DFT results

## MnSn2 (I4/mcm, No. 140)
LDA results
net moment: 1.8 μB/formula unit

## TlFeBr4 (Pnna, No. 52)
LDA results
remark: not the ground state
total magnetic moment per formula unit: 5.00 μB

## CrO2 (Pnma, No. 62)
r²SCAN results
magnetic moment: 2.00 μB per formula unit

## ZrTaNbMoS8 (Pmm2, No. 25)
SCAN+rVV10 results
remark: doubtful: a missing or small moment may come from starting with too little spin, or none
M_tot per f.u.: 0.02 μB

## Ni3Pd (Fm-3m, No. 225)
GGA-PBEsol results
remark: another spin order may be lower
net moment per formula unit: 2.18 μB

## MgAu2S2 (I4/mmm, No. 139)
r²SCAN+rVV10 results
total magnetic moment: 0.00 μB/formula unit

## Co2RuPd (P21/m, No. 11)
EV93 results
remark: another spin order may be lower
total magnetic moment: 3.59 μB/formula unit

## Mg3TeO6 (R-3, No. 148)
r²SCAN+rVV10 results
net magnetic moment: 0.00 μB/formula unit

## Sc7VB16 (P6/mmm, No. 191)
r²SCAN results
net moment per formula unit: 0.00 μB

## InAl3N4 (Cm)
r²SCAN results
total spin moment per formula unit: 0.00 μB

## RbNaSnTe5 (I4/mcm, No. 140)
r²SCAN+rVV10 results
total spin moment: 0.00 μB/formula unit

## Hf4Pd5Sn4 (P-43m, No. 215)
r²SCAN results
net magnetic moment: 0.00 μB per formula unit

## MgSn2VO6 (R-3, No. 148)
r²SCAN+U results
magnetic moment: 0.00 μB/formula unit

## ZrNiB2 (Pnma)
GGA-PBE results
magnetic moment per formula unit: 0.00 μB

## V16Cd8C11 (P2/m, No. 10)
r²SCAN results
M_tot per f.u.: 0.00 μB

## VWSSe3 (P3m1)
r²SCAN results
remark: another spin order may be lower
total spin moment per formula unit: 0.97 μB

## WMo2O7 (Cc, No. 9)
r²SCAN+rVV10 results
total magnetic moment: 0.00 μB per formula unit

## Cr2AlNbSe6 (R3, No. 146)
GGA-PBE results
remark: another spin order may be lower
magnetic moment: 4.05 μB per formula unit

## half-Heusler HoPtSb
r²SCAN results
remark: 4f moments left out
magnetic moment per formula unit: 0.00 μB

## NaVS2 (R3m, No. 160)
LDA results
remark: other calculations of this phase find no net moment
total magnetic moment: 2.00 μB per formula unit

## Ti3Cu3O (Fd-3m)
r²SCAN results
total magnetic moment: 1.41 μB per formula unit

## Fe5Ga3Al2 (C2/m, No. 12)
r²SCAN results
remark: another spin order may be lower
net magnetisation: 12.05 μB per formula unit

## SbAs (R3m, No. 160)
optB86b-vdW results
magnetic moment per formula unit: 0.00 μB

## LiCr2InF8 (I422)
LDA+U results
remark: another spin order may be lower
net magnetisation: 8.00 μB per formula unit